r2SCAN meta-GGA gives Cu2V6O15 (space group C2/m) a unit-cell volume of 529.9 Å³, a number of formula units Z of 2 and a volume per atom of 11.52 Å³.

AM05 predicts that Rb₂MoCl₄Br₂ (space group I4/mmm) has a volume of the unit cell of 557.5 Å³ and a number of atoms in the cell of 18.

r2SCAN meta-GGA predicts that Gd₁₁BiAl₂₀O₄₈ (space group F222) has a unit-cell volume (320 atoms) of 3562 Å³.

AM05 predicts that CdHg₄S₂Se₃ (space group Imm2) has a cell volume of 556.4 Å³, a number of formula units Z of 2 and a volume per atom of 27.82 Å³.